Crystal & Symmetry & Case & Theory & Result \\
\hline
Fm-3m ZrO2(111) on P21/m V2O5(001) & - & - & r²SCAN+rVV10 with HSE06 band edges & hole barrier from ZrO2 into V2O5 1.82 eV; electron barrier from V2O5 into ZrO2 3.98 eV \\
CsNaTe & P4/nmm & point defect H_i & DD-RSH-CAM & transition level ε(+/−) measured from the VBM 2.05 eV; transition level ε(+/−) measured down from the CBM 1.77 eV \\
PdPt2Sn4 & R-3m & - & r²SCAN & r.m.s. band velocity at the Fermi level 1.01 ×10⁶ m/s; Allen–Dynes logarithmically averaged phonon energy 9.2 meV; Allen–Dynes root-mean-square phonon frequency ω2 12 meV; λ⟨(ħω)²⟩ 54 meV²; phonon energy at 50% of the integrated e-ph coupling strength λ 8.4 meV; maximum phonon energy 25 meV \\
brannerite-type CdV2O6 & C2/m & at 300 K & r²SCAN & third-order force as a percentage of the second-order force for classical thermal displacements 15; 4ph percentage of the scattering rate of heat-carrying modes 10; wave-like tunneling share of κL in percent 10 \\